DFT results

According to DFT (r2SCAN), FeSi-type rhodium monosilicide has a unit cell volume of 102.6 Å³ and a number of atoms in the cell of 8.

According to DFT (PBEsol), CsFeSb (P4/nmm) has a unit-cell volume (6 atoms) of 217.4 Å³.

At the r2SCAN+rVV10 level, rhombohedral La$_2$NI$_2$ (R$\bar{3}$m, #166) shows a cell volume (hexagonal axes) of 444.3 Å³ and a number of formula units Z of 3.

According to PET-OMat-S (machine-learned potential), rhombohedral Fe$_2$Mn$_2$Al (R$\bar{3}$m, #166) has a cell volume V (hexagonal axes) of 175.6 Å³ and a number of atoms in the cell of 15.

According to DFT (r2SCAN), tetragonal Y$_4$CO$_2$N (I4/mmm, #139) has a unit cell volume of 234.7 Å³ and a number of atoms in the cell of 16.

At the MACE-MPA-0 (machine-learned potential) level, trigonal Co$_7$MnNi$_2$ (P3m1, #156) shows a volume of the unit cell of 108.3 Å³, a number of atoms in the cell of 10 and a volume per atom of 10.83 Å³.

According to DFT (PBE), tetragonal Hf$_2$Ni$_2$Sn (P4$_2$/mnm, #136) has a conventional cell volume (20 atoms) of 337.4 Å³.

According to PBE+D3(BJ), trigonal WSSe (P$\bar{3}$m1, #164) has a cell volume V (Z = 2) of 111.7 Å³.